First-principles data

| compound | symmetry | theory | result |
|---|---|---|---|
| ordered AlAs0.5Sb0.5 | No. 160 | PET-MAD-S 1.6+D3(BJ) (machine-learned potential) | cell volume V (hexagonal axes) 309.2 Å³; number of atoms in the cell 12 |
| ordered Ti0.75Zr0.25N | No. 12 | r2SCAN meta-GGA | cell volume V 163.4 Å³; number of atoms in the cell 16 |
| LaTiO | P4/nmm | rVV10 | cell volume V (Z = 2) 109.3 Å³; volume per atom 18.22 Å³ |
| MoSSe3W | No. 156 | PBE+D3(BJ) | cell volume V 114.9 Å³; number of formula units Z 1 |
| Ni2O4Si spinel | - | DFT-LDA | cell volume V 498.2 Å³; number of atoms in the cell 56 |
| P2Rb2Sn | No. 72 | r2SCAN+rVV10 | cell volume V (Z = 4) 669.0 Å³ |
| GeHfO4 | No. 65 | DFT (PBEsol) | cell volume V (Z = 2) 131.1 Å³ |
| ordered Cd0.5Zn0.5Se | No. 156 | MACE-MPA-0 (machine-learned potential) | cell volume V 107.5 Å³; number of atoms in the cell 4 |